First-principles data

ScZr2In (space group I4/mmm) by r²SCAN → permittivity at 633 nm (ε1) -2.9, permittivity at 633 nm (ε2) 26
Zr₂NbAu (space group P4/mmm, No. 123) by r²SCAN → permittivity at 633 nm (ε1) -5.3, permittivity at 633 nm (ε2) 20
Ca₂ZrRh₃ (space group Cmmm, No. 65) by r²SCAN → permittivity at 633 nm (ε1) -4.6, permittivity at 633 nm (ε2) 12
La₃Te₅ (space group P6₃/mcm, No. 193) by r2SCAN+rVV10 → permittivity at 633 nm (ε1) 13, permittivity at 633 nm (ε2) 3.5
Pt₂SbTe₂ (space group P6₃/mmc, No. 194) by r2SCAN+rVV10 → permittivity at 633 nm (ε1) -0.59, permittivity at 633 nm (ε2) 18
Y₂MgSb₄ (space group P4̄m2, No. 115) by r2SCAN+rVV10 → permittivity at 633 nm (ε1) 7.8, permittivity at 633 nm (ε2) 12
Mg2Pt3Si2 (space group R3m) by r²SCAN → permittivity at 633 nm (ε1) -6.5, permittivity at 633 nm (ε2) 15
BaRh₂In₂ (space group P4/nmm, No. 129) by r²SCAN → permittivity at 633 nm (ε1) -5.4, permittivity at 633 nm (ε2) 18
Ca3Co8B6 (space group Fmmm) by r²SCAN → permittivity at 633 nm (ε1) 0.70, permittivity at 633 nm (ε2) 18
SrYNi₂In₄ (space group Amm2, No. 38) by r²SCAN → permittivity at 633 nm (ε1) -1.7, permittivity at 633 nm (ε2) 19
CaAg4In4 (space group I4/m) by r²SCAN → permittivity at 633 nm (ε1) -16, permittivity at 633 nm (ε2) 29
CaNbO3 (space group Pnma) by r²SCAN → permittivity at 633 nm (ε1) -0.64, permittivity at 633 nm (ε2) 0.64
Sc₃Hf₂NbN₆ (space group C2/m, No. 12) by r²SCAN → permittivity at 633 nm (ε1) -8.8, permittivity at 633 nm (ε2) 4.6
SrPd4Cu2Ga (space group R-3m) by r²SCAN → permittivity at 633 nm (ε1) -6.0, permittivity at 633 nm (ε2) 13
La₂In₃Ge₂ (space group C2/m, No. 12) by r²SCAN → permittivity at 633 nm (ε1) -5.1, permittivity at 633 nm (ε2) 23
Hf₂Ni₂Ga (space group Cmmm, No. 65) by r²SCAN → permittivity at 633 nm (ε1) 0.62, permittivity at 633 nm (ε2) 15
V₂MoIn (space group P4/mmm, No. 123) by r²SCAN → permittivity at 633 nm (ε1) 16, permittivity at 633 nm (ε2) 31
Cu8AgAl4 (space group Pmm2) by r²SCAN → permittivity at 633 nm (ε1) -9.4, permittivity at 633 nm (ε2) 19
Mg₂RuGe₂ (space group C2/m, No. 12) by r²SCAN → permittivity at 633 nm (ε1) 2.1, permittivity at 633 nm (ε2) 16
TiPd₄Zn₂Sn (space group P4/mmm, No. 123) by r²SCAN → permittivity at 633 nm (ε1) -3.7, permittivity at 633 nm (ε2) 25
YScRh (space group Pnma, No. 62) by r²SCAN → permittivity at 633 nm (ε1) 0.24, permittivity at 633 nm (ε2) 17
Mg₆Sn₂N (space group Fm3̄m, No. 225) by r²SCAN → permittivity at 633 nm (ε1) 5.9, permittivity at 633 nm (ε2) 28
Y₄IrGe₃ (space group Pmm2, No. 25) by r²SCAN → permittivity at 633 nm (ε1) -0.49, permittivity at 633 nm (ε2) 16
Ca2LaZn2In2 (space group R-3m) by r²SCAN → permittivity at 633 nm (ε1) -5.1, permittivity at 633 nm (ε2) 17